DFT results

| Crystal | Symmetry | Theory | Result |
|---|---|---|---|
| As₄BeGe₂Zn | I-4 | DFT (r2SCAN) | unit cell volume (Z = 2) 338.0 Å³ |
| LaBiO2 | R-3m | vdW-DF-C09 | unit cell volume (hexagonal axes) 252.5 Å³; number of atoms in the cell 12 |
| lutetium scandium chloride (LuScCl₃) | C2/m | HSEsol | unit cell volume (20 atoms) 490.8 Å³; volume per atom 24.54 Å³ |
| Sn2GeSi | C2/m | GFN1-xTB (tight binding) | unit cell volume 441.9 Å³; number of atoms in the cell 16; volume per atom 27.62 Å³ |
| PSc₄Se₃ | I4/mmm | DFT (PBEsol) | unit cell volume (16 atoms) 308.4 Å³; volume per atom 19.27 Å³ |
| cobalt(II) sulfide | F-43m | r²SCAN+rVV10 | unit cell volume 118.4 Å³; number of atoms in the cell 8; volume per atom 14.80 Å³ |
| tin zinc telluride (SnZnTe₂) | P6₃mc | PET-OMAD-S+D3(BJ) (machine-learned potential) | unit cell volume 240.7 Å³; number of formula units Z 2 |
| half-Heusler yttrium platinum antimonide | - | PET-OMAD-S (machine-learned potential) | unit cell volume 278.8 Å³; number of formula units Z 4 |
| Bi₂SeTe | P3m1 | SevenNet-0+D3(BJ) (machine-learned potential) | unit cell volume (12 atoms) 377.3 Å³; volume per atom 31.44 Å³ |
| bcc antimony | - | r²SCAN+D4 | unit cell volume 52.72 Å³; number of atoms in the cell 2 |
| CN₂Ta₆ | P312 | DFT (r2SCAN) | unit cell volume 120.8 Å³; number of formula units Z 1 |
| CuAu-ordered InGaSb2 | P-4m2 | DFT (LDA) | unit cell volume 124.1 Å³; number of atoms in the cell 4 |
| GeLi₂S₄Si | Fmm2 | PET-OMat-S (machine-learned potential) | unit cell volume 661.6 Å³; number of atoms in the cell 32; volume per atom 20.68 Å³ |
| Mg8PdCu2 | Immm | DFT (r2SCAN) | unit cell volume 404.4 Å³; number of formula units Z 2; volume per atom 18.38 Å³ |
| CuSiF6 | P-1 | r²SCAN+U | unit cell volume 86.88 Å³; number of atoms in the cell 8; volume per atom 10.86 Å³ |
| bismuth magnesium telluride (Bi₂MgTe₄) | R-3m | r²SCAN+rVV10 | unit cell volume (hexagonal axes) 684.2 Å³; number of atoms in the cell 21 |
| iron bismuth telluride (FeBiTe) | P2₁/c | PBE0 | unit cell volume (Z = 4) 255.5 Å³ |
| intermetallic TiRuCu | I4mm | PET-MAD-S 1.6 (machine-learned potential) | unit cell volume 82.34 Å³; number of atoms in the cell 6 |
| tetragonal perovskite potassium niobate | - | DFT (PBEsol) | unit cell volume 63.96 Å³; number of atoms in the cell 5 |
| copper chromium telluride (CuCrTe₂) | R-3m | SevenNet-0 (machine-learned potential) | unit cell volume (hexagonal axes) 324.9 Å³; number of atoms in the cell 12 |
| MnCo4Pt | P2/m | MACE-MPA-0 (machine-learned potential) | unit cell volume (Z = 1) 74.41 Å³; volume per atom 12.40 Å³ |
| La6GaSn2 | P-62m | DFT (r2SCAN) | unit cell volume (Z = 1) 291.2 Å³; volume per atom 32.35 Å³ |
| PSb | R3m | PBE+D3+SOC | unit cell volume (hexagonal axes, 6 atoms) 138.7 Å³ |
| cobalt nickel vanadium antimonide (CoNiV₂Sb₄) | P-31m | DFT (PBEsol) | unit cell volume (24 atoms) 426.6 Å³; volume per atom 17.77 Å³ |